* PtAu (Pmmn): SG4 volume 15.9 Å³ per atom
* SiGe3O8 (C2/m): r2SCAN meta-GGA lowest optical phonon at the zone centre (negative if imaginary) 183.2 cm⁻¹, mean lattice thermal conductivity at 300 K 35.99 W/(m K), mean lattice thermal conductivity at 300 K with a single isotope of each element 37.61 W/(m K)
* gold(III) phosphate (AuPO$_4$) (C2/c, #15): HSE06 hybrid DFT calculated band gap 3.56 eV
* MgZn$_4$InAlO$_8$ (R3m, #160): r2SCAN meta-GGA electrons' distance to the next band at their edge 1.07 eV, holes' least distance to the next band, among the states near their edge 0.00 eV, hole mass in the lightest direction 1.35 mₑ, distance from the holes' edge to the other spin's 0.00 eV, holes' distance to the next band at their edge 0.00 eV